Calculated properties

We ran r2SCAN+rVV10 shifted to the HSE06 gap on C12H17NO3S [#2] and found that its static index of refraction (electronic only) is 1.68, its ion-clamped dielectric constant is 2.82, its real refractive index (589 nm) is 1.71, its birefringence in the long-wavelength limit is 0.219, its optical birefringence at 589 nm is 0.241 and its ν_d is 35. When CuCsC2 [#131] is calculated with r2SCAN shifted to the HSE06 gap, the static index of refraction (electronic only) is 1.86, the ion-clamped dielectric constant is 3.46, the real refractive index (589 nm) is 1.98, the birefringence in the long-wavelength limit is 0.290, the optical birefringence at 589 nm is 0.393 and the ν_d is 7.8. When Ga2SeS2 [#9] is calculated with r2SCAN shifted to the HSE06 gap, the static index of refraction (electronic only) is 2.40, the ion-clamped dielectric constant is 5.77, the real refractive index (589 nm) is 2.53, the birefringence in the long-wavelength limit is 0.041, the optical birefringence at 589 nm is 0.045 and the ν_d is 14. When AuCsSe2 [#127] is calculated with r2SCAN+rVV10 shifted to the HSE06 gap, the static index of refraction (electronic only) is 2.62, the ion-clamped dielectric constant is 6.86, the real refractive index (589 nm) is 3.21, the birefringence in the long-wavelength limit is 0.786, the optical birefringence at 589 nm is 1.417 and the direct optical absorption onset E_onset at 1 μm⁻¹ is 2.16 eV.